{"compound": "Cd3HgS4", "space_group": "Amm2", "method": "hybrid DFT (HSE06)", "first-shell Hg bond distance (max.) [angstrom]": 2.622}
{"compound": "NaHgSe", "space_group": "C2/m", "system": "+1% uniaxial strain along [001]", "method": "DFT (PBEsol)", "first-shell Hg bond distance (max.) [angstrom]": 2.612, "strain averaged over the two transverse directions [%]": -0.257}